Crystal; Space group; Method; Result
Zr5AgPb3; P63/mcm; r2SCAN; "Zr–Ag nearest-neighbor distance 2.89 Å; minimum Zr–Zr interatomic distance 2.99 Å; Zr–Pb nearest-neighbor distance 3.00 Å"
C2H18CoN2O12S2; P-1; r2SCAN+U+rVV10; "H–O nearest-neighbor distance 0.98 Å; N–H nearest-neighbor distance 1.03 Å; H–C nearest-neighbor distance 1.09 Å; S–O nearest-neighbor distance 1.47 Å; Co–O nearest-neighbor distance 2.07 Å"
Ni3O4; C2/m; r2SCAN+U; Ni–O nearest-neighbor distance 1.87 Å
TaRb3Po3Se; R3m; r2SCAN+rVV10; "Ta–Se nearest-neighbor distance 2.36 Å; Ta–Po nearest-neighbor distance 2.73 Å; Rb–Se nearest-neighbor distance 3.33 Å"
Ba12Au6Sn; Im-3; r2SCAN; "minimum Au–Au interatomic distance 2.95 Å; Ba–Au nearest-neighbor distance 3.21 Å; Ba–Sn nearest-neighbor distance 4.06 Å"
MnSc2C2; C2/m; r2SCAN; "Mn–C nearest-neighbor distance 1.91 Å; Sc–C nearest-neighbor distance 2.22 Å"
ZnTeO3; Pbca; r2SCAN; "Te–O nearest-neighbor distance 1.88 Å; Zn–O nearest-neighbor distance 1.97 Å"
Cr4CoZnO8; F-43m; r2SCAN+U; "Co–O nearest-neighbor distance 1.97 Å; Zn–O nearest-neighbor distance 1.97 Å; Cr–O nearest-neighbor distance 1.99 Å"
Re2O3Cl7; P21/c; r2SCAN+rVV10; "Re–O nearest-neighbor distance 1.66 Å; Re–Cl nearest-neighbor distance 2.25 Å"
BiSnPd6; P4/mmm; r2SCAN; "minimum Pd–Pd interatomic distance 2.81 Å; Pd–Sn nearest-neighbor distance 2.81 Å; Pd–Bi nearest-neighbor distance 2.87 Å"
Hf4SnC2S; P-6m2; r2SCAN; "Hf–C nearest-neighbor distance 2.28 Å; Hf–S nearest-neighbor distance 2.64 Å; Hf–Sn nearest-neighbor distance 3.07 Å"
Sr4CaH10; R-3m; r2SCAN; "Ca–H nearest-neighbor distance 2.34 Å; Sr–H nearest-neighbor distance 2.50 Å"